Computed values

| Compound | Space group | Case | Method | Remark | Defect formation energy at mid-gap [eV] |
|---|---|---|---|---|---|
| Cl3 I2 Ta1 | No. 2 | substitutional molybdenum on the tantalum site (Mo_Ta), chemical potential limit: equilibrium with host decomposition phases | r2SCAN+rVV10 with HSE06 band edges | - | 1.96 |
| Al2 Ge2 O7 | No. 15 | interstitial hydrogen (H_i), defect formation energy minimized over growth conditions | r2SCAN with HSE06 band edges | - | 0.57 |
| Se1 Te1 Zn2 | No. 160 | substitutional nitrogen on the selenium site (N_Se), defect formation energy minimized over growth conditions | r2SCAN+rVV10 with HSE06 band edges | - | 1.61 |
| Cu2 Se3 Si1 | No. 9 | substitutional nitrogen on the selenium site (N_Se), lattice site 4a (0.39 0.08 0.14), growth environment most favourable for its incorporation | r2SCAN with HSE06 band edges | - | 1.85 |
| Cl2 I2 Ta1 | No. 71 | substitutional bromine on the chlorine site (Br_Cl), chemical potential limit: equilibrium with host decomposition phases | r2SCAN+rVV10 with HSE06 band edges | further charges may be stable | 0.01 |
| In3AlO6 | R-3 | Mg on Al's site, site 3b at 0 0 0.5, in the growth that favours it most | r2SCAN with HSE06 band edges | further charges may be stable | 1.40 |
| Al1 Hf2 Pd2 Sb1 | No. 122 | antimony monovacancy (V_Sb), defect formation energy minimized over growth conditions | r2SCAN with HSE06 band edges | - | 3.48 |
| Ti2O(PO4)2 | P-1 | F on O's site, site 2i at 0.25 1.0 0.11, in the growth that favours it most | r2SCAN with HSE06 band edges | further charges may be stable | -0.47 |
| Cd1 Mg2 Se3 | No. 9 | substitutional lithium on the cadmium site (Li_Cd), defect formation energy minimized over growth conditions | r2SCAN+rVV10 with HSE06 band edges | further charges may be stable | 0.41 |
| Cd2Sn2AsP3 | C2 | Li on Cd's site, in the growth that favours it most | r2SCAN+rVV10 with HSE06 band edges | - | 0.59 |
| Bi1 Se6 Y3 | No. 11 | selenium monovacancy (V_Se), 2e site, x = 0.38, y = 0.25, z = 0.53, in the growth limit that most favours the defect | r2SCAN+rVV10 with HSE06 band edges | further charges may be stable | 1.29 |
| Br2 La1 S2 Sb1 | No. 14 | substitutional tellurium on the antimony site (Te_Sb), 4e site, x = 0.23, y = 0.05, z = 0.96, in the growth limit that most favours the defect | r2SCAN+rVV10 with HSE06 band edges | - | 1.05 |